Calculated properties

Ca3P3N7 (#13), electron carriers by r²SCAN + spin-orbit coupling → Seebeck coefficient (1e+18 cm⁻³ doping, 600 K) -681 uV/K, Seebeck coefficient (1e+19 cm⁻³ doping, 600 K) -484 uV/K, Seebeck coefficient (1e+20 cm⁻³ doping, 600 K) -293 uV/K, Seebeck coefficient (1e+21 cm⁻³ doping, 600 K) -134 uV/K